DFT results

crystal	symmetry	functional	result
NbP	P-6m2	SevenNet-l3i5 (machine-learned potential)	cell volume 32.14 Å³; number of formula units Z 1
cubic WCoCa2O6	Fm-3m, #225	PET-OMat-S (machine-learned potential)	cell volume 494.9 Å³; number of formula units Z 4; volume per atom 12.37 Å³
orthorhombic AlCuSeTe	I2_12_12_1, #24	DFT-PBEsol	cell volume 385.1 Å³; number of atoms in the cell 16
tetragonal Ag2BaSe2	I4/mmm, #139	DFT-r2SCAN	cell volume (Z = 2) 250.4 Å³; volume per atom 25.04 Å³
Cd2AsBr	P3m1	PET-OMat-S (machine-learned potential)	cell volume 132.8 Å³; number of atoms in the cell 4
rhombohedral Al4BAs3P2	R3m, #160	DFT-r2SCAN	cell volume (hexagonal axes) 605.6 Å³; number of formula units Z 3
ZnSiN2	R3m	DFT (LDA)	cell volume (hexagonal axes, 12 atoms) 121.9 Å³
TaWN2	P-6m2	DFT-r2SCAN	cell volume (Z = 1) 41.88 Å³
rhombohedral Sn4Nb6Zr3Cs2C6	R-3, #148	DFT-r2SCAN	cell volume (hexagonal axes, 63 atoms) 1322 Å³
Lu3TaO7	C2221	r2SCANh	cell volume (44 atoms) 559.2 Å³
stannite-type SnZnAg2S4	-	PET-OMAD-S (machine-learned potential)	cell volume 356.0 Å³; number of formula units Z 2
tetragonal Ga6Er	P4/nbm, #125	DFT-r2SCAN	cell volume 259.8 Å³; number of formula units Z 2
hexagonal PtMo	P-6m2, #187	DFT-PBE	cell volume 31.21 Å³; number of atoms in the cell 2
tetragonal Zn2PCl	P4_12_12, #92	DFT-HSE06	cell volume 390.7 Å³; number of formula units Z 4
trigonal SnAg2Au	P3m1, #156	SevenNet-0 (machine-learned potential)	cell volume (4 atoms) 81.17 Å³
monoclinic PaRb5O5	C2/c, #15	DFT-r2SCAN	cell volume 1015 Å³; number of formula units Z 4; volume per atom 23.07 Å³